Calculated properties

r2SCAN+U+rVV10 shifted to the HSE06 gap gives HgMn2SnCl8 [P2/m, #10] a computed energy difference ΔE (absorption onset minus band gap) of 0.43 eV, a direct absorption onset at α = 10 μm⁻¹ of 3.06 eV, an absorption coefficient at 589 nm from direct transitions of 0.00 per μm and an ideal solar cell efficiency for a 0.5 μm thick absorber with direct absorption only of 3.8 %.
r2SCAN shifted to the HSE06 gap predicts that AgScS2 [R-3m] has a computed energy difference ΔE (absorption onset minus band gap) of 0.83 eV, a direct absorption onset at α = 10 μm⁻¹ of 3.44 eV, an absorption coefficient at 589 nm from direct transitions of 0.00 per μm and an ideal solar cell efficiency for a 0.5 μm thick absorber with direct absorption only of 1.8 %.
r2SCAN+U shifted to the HSE06 gap predicts that ZnTiSn(PO4)3 [R3c, #161] has a computed energy difference ΔE (absorption onset minus band gap) of 0.77 eV, a direct absorption onset at α = 10 μm⁻¹ of 5.97 eV, an absorption coefficient at 589 nm from direct transitions of 0.00 per μm and an ideal solar cell efficiency for a 0.5 μm thick absorber with direct absorption only of 2.4 %.
r2SCAN shifted to the HSE06 gap gives Ba2CaCu3F14 [C2/c] a computed energy difference ΔE (absorption onset minus band gap) of 0.00 eV, a direct absorption onset at α = 10 μm⁻¹ of 2.05 eV and an ideal solar cell efficiency for a 0.5 μm thick absorber with direct absorption only of 13.9 %.
r2SCAN+rVV10 shifted to the HSE06 gap predicts that KGdCdTe3 [Cmcm, #63] has a computed energy difference ΔE (absorption onset minus band gap) of 0.27 eV, a direct absorption onset at α = 10 μm⁻¹ of 2.86 eV, an absorption coefficient at 589 nm from direct transitions of 0.00 per μm and an ideal solar cell efficiency for a 0.5 μm thick absorber with direct absorption only of 12.2 %.
r2SCAN+rVV10 shifted to the HSE06 gap gives CaMgTe2 [R-3m] a computed energy difference ΔE (absorption onset minus band gap) of 0.92 eV, a direct absorption onset at α = 10 μm⁻¹ of 3.57 eV, an absorption coefficient at 589 nm from direct transitions of 0.00 per μm and an ideal solar cell efficiency for a 0.5 μm thick absorber with direct absorption only of 1.6 %.
r2SCAN shifted to the HSE06 gap predicts that Sr2BiOsO6 [C2/m] has a computed energy difference ΔE (absorption onset minus band gap) of 0.26 eV, a direct absorption onset at α = 10 μm⁻¹ of 2.45 eV, an absorption coefficient at 589 nm from direct transitions of 0.00 per μm and an ideal solar cell efficiency for a 0.5 μm thick absorber with direct absorption only of 14.5 %.
r2SCAN+rVV10 shifted to the HSE06 gap gives Sc(SH)S [Cmc21, #36] a computed energy difference ΔE (absorption onset minus band gap) of 0.76 eV, a direct absorption onset at α = 10 μm⁻¹ of 3.39 eV, an absorption coefficient at 589 nm from direct transitions of 0.00 per μm and an ideal solar cell efficiency for a 0.5 μm thick absorber with direct absorption only of 3.3 %.